When Cu7Ag (P4/mmm) is calculated with r²SCAN, the rms vibrational amplitude of copper in the c direction at 298 K is 0.087 Å, the u_rms,⊥c(Cu, 298 K) is 0.087 Å, the rms vibrational amplitude of silver in the c direction at 298 K is 0.106 Å and the u_rms,⊥c(Ag, 298 K) is 0.078 Å.
We ran r²SCAN on BeZn₃Se₄ (P-43m) and found that its V/N is 21.3 A^3/atom.
We ran r²SCAN on CdZnS2 (I-42d) and found that its V/N is 22.3 A^3/atom.
When electron transport in arsenic (Cmce) is calculated with HSE06 with spin–orbit coupling, the peak relaxation-time-normalized power factor at 300 K is 12 ×10¹⁰ W/(m K² s), the peak relaxation-time-normalized power factor at 600 K is 36 ×10¹⁰ W/(m K² s) and the peak relaxation-time-normalized power factor at 900 K is 65 ×10¹⁰ W/(m K² s).